{"compound": "Li₂NpSnCl₈", "space_group": "P-1", "method": "r2SCAN+rVV10 shifted to the HSE06 gap", "RI (long-wavelength limit)": 1.87, "ε∞": 3.51, "index of refraction at 589 nm": 1.96, "optical birefringence (λ → ∞)": 0.126, "Δn at 589 nm": 0.196, "energy at which direct absorption first reaches 1 per micrometre [eV]": 2.38}
{"compound": "Sr₂CrBr₆", "space_group": "P2₁/c", "method": "r2SCAN+U+rVV10", "V/N [Å^3/atom]": 29.3}
{"compound": "CsKNa2Li12Si4O16", "space_group": "I4/m", "method": "DFT-r2SCAN", "V/N [Å^3/atom]": 10.7}
{"compound": "Sr3TeSe2", "space_group": "Immm", "system": "holes", "method": "HSE06 + SOC", "Seebeck coefficient at 300 K and a carrier concentration of 1e+18 cm⁻³ [uV/K]": 412, "Seebeck coefficient at 300 K and a carrier concentration of 1e+19 cm⁻³ [uV/K]": 225, "Seebeck coefficient at 300 K and a carrier concentration of 1e+20 cm⁻³ [uV/K]": 95, "Seebeck coefficient at 300 K and a carrier concentration of 1e+21 cm⁻³ [uV/K]": 34}
{"compound": "K5Te3", "space_group": "I4/m", "method": "DFT-HSE06", "theoretical minimum vertical gap between the valence and conduction bands [eV]": 0.97}
{"compound": "In₂HfN₃", "space_group": "P-3m1", "method": "mTASK", "theoretical band gap [eV]": 0.00}
{"compound": "Ti₃MnCo₄", "space_group": "R-3m", "method": "DFT-r2SCAN", "shortest Ti–Co bond length [angstrom]": 2.52, "shortest Mn–Co bond length [angstrom]": 2.57}
{"compound": "LiCa3Ni", "space_group": "Pnma", "system": "(101) surface, no spin", "method": "DFT-r2SCAN", "work function φ [eV]": 2.64}
{"compound": "Na2MoCl6", "space_group": "P-31m", "method": "DFT-PBEsol", "theoretical band gap [eV]": 0.00}
{"compound": "Ni₂Rh₄Zn", "space_group": "C2/m", "method": "DFT-r2SCAN", "3d orbital population per Ni atom (occupied states)": 8.7, "centroid of the occupied Ni 3d PDOS (EF = 0) [eV]": -2.09, "4d orbital population per Rh atom (occupied states)": 8.3, "centroid of the occupied Rh 4d PDOS (EF = 0) [eV]": -2.86, "3d orbital population per Zn atom (occupied states)": 10, "centroid of the occupied Zn 3d PDOS (EF = 0) [eV]": -7.22}
{"compound": "Ir10NiAg", "space_group": "I4/mmm", "method": "DFT-r2SCAN", "theoretical density [g/cm3]": 20.41, "average nearest-neighbor distance [angstrom]": 2.686, "length of lattice vector a [angstrom]": 3.845, "c lattice constant [angstrom]": 22.99, "average distance from Ni to its 12 nearest neighbors [angstrom]": 2.733, "average distance from Ag to its 12 nearest neighbors [angstrom]": 2.733}
{"compound": "Cs₄AuBr₃", "space_group": "Cmmm", "method": "r2SCAN+D4", "V/N [Å^3/atom]": 48.1}
{"compound": "ZrV₂Ru₃", "space_group": "P4/mmm", "method": "DFT-r2SCAN", "shortest V–Ru bond length [angstrom]": 2.50, "shortest Zr–Ru bond length [angstrom]": 2.96}
{"compound": "Rh₃Pt₄", "space_group": "Immm", "method": "DFT-PBEsol", "V/N [Å^3/atom]": 14.4}
{"compound": "cubic SrSe(100)/SiC(100) [F-43m]", "method": "r2SCAN+rVV10", "d_min (film–substrate) [angstrom]": 2.01}
{"compound": "SrCa₄O₅", "space_group": "C2/m", "system": "V_O, crystallographic site 2c, frac. coords. [0, 0, 0.5]", "method": "DD-RSH-CAM", "remark": "further charges may be stable", "E(+2/+1) - E_VBM [eV]": 3.27, "E_CBM - E(+2/+1) [eV]": 3.58, "E(+1/0) - E_VBM [eV]": 4.87, "E_CBM - E(+1/0) [eV]": 1.98}
{"compound": "Mg₂C", "space_group": "Fm-3m", "system": "(001) plane strained biaxially by +1.5%", "method": "r2SCAN+D4", "V/N [Å^3/atom]": 13.6}
{"compound": "amorphous hafnium magnesium oxide (Hf₀.₆₇Mg₀.₃₃O₁.₆₇)", "method": "r2SCAN+rVV10", "remark": "a learned potential made the glass; this method failed its lab check; its conductivities tend to be low", "harmonic (Allen-Feldman) thermal conductivity at 600 K [W m⁻¹ K⁻¹]": 0.996}
{"compound": "tetragonal Bi₂O₂Te(103) on a rhombohedral RbPrSe₂(10-11) substrate", "method": "r2SCAN+rVV10 with HSE06 band edges", "remark": "4f levels left out", "valence-band edge of the film above that of the substrate [eV]": 0.78}
{"compound": "Mn₁₂N₅", "space_group": "P-31m", "method": "DFT-r2SCAN", "shear modulus G [GPa]": 78.9, "Young's modulus [GPa]": 186, "Poisson ratio": 0.18, "theoretical density [g/cm3]": 6.20, "inverse volume compressibility [GPa]": 96.1, "universal anisotropy factor AU": 0.01}
{"compound": "Ba₂SnGe", "space_group": "P2₁/m", "method": "DFT-r2SCAN", "Vzz at the Sn nucleus [×10²¹ V/m²]": -20.7, "ηQ(Sn)": 0.74, "Vzz at the Ge nucleus [×10²¹ V/m²]": -11.4, "ηQ(Ge)": 0.63, "modulus of the germanium nuclear quadrupole coupling e²Qq/h [MHz]": 54.0, "highest nuclear quadrupole resonance frequency of germanium [MHz]": 8.71}
{"compound": "SbSe₂", "space_group": "P-3m1", "method": "r2SCAN+rVV10", "mean Sb Bader volume [Å³]": 19.7, "mean Se Bader volume [Å³]": 30.0}
{"compound": "Ag₂PbS₂Te", "space_group": "Imm2", "method": "SCAN", "remark": "doubtful: it includes the strain energy of another functional's geometry", "E_form [eV atom⁻¹]": -0.11}
{"compound": "HgSnCl₆", "space_group": "R-3", "method": "DFT-HSE06", "min. optical phonon freq. at Γ (imag. as negative) [1/cm]": 37.79}